Compound, Symmetry, Case, measured, Method, Remark, ΔE_f [eV per atom]
Hf4CuSnC2, P-6m2, -, -, DFT (r2SCAN), -, -0.66
Hf4Ir7Si6, Im-3m, -, -, DFT (r2SCAN), -, -1.05
Li6Tl3In, P21/m, -, -, DFT (r2SCAN), -, -0.28
MgAgSb, F-43m, -, -, DFT (r2SCAN), -, -0.27
W2MoCrN4, P-6, -, -, BEEF-vdW, doubtful: it includes the strain energy of another functional's geometry, -0.20
HfZrNi2Au2Al2, P3m1, 1/1 superlattice, -, DFT (LDA), doubtful: it includes the strain energy of another functional's geometry, -0.65
Nb6MoRu, I4/mmm, -, -, PET-OMAD-S (machine-learned potential), -, -0.12
CdSn3, I4/mmm, -, -, MACE-MPA-0 (machine-learned potential), -, 0.06
ReAlSi, P4/nmm, -, -, PET-OMAD-S (machine-learned potential), -, -0.51
CsCl-type InLa, Pm-3m, -, -, optB88-vdW, -, -0.51
Au3Cu, Pm-3m, -, "Au3Cu (phase not stated): formation enthalpy = -16.1 kJ/mol, or -0.0417 eV/atom (298 K)", OFR2, doubtful: it includes the strain energy of another functional's geometry, -0.02
Zn2SnSiN4, Pc, -, -, DFT (r2SCAN), -, -0.52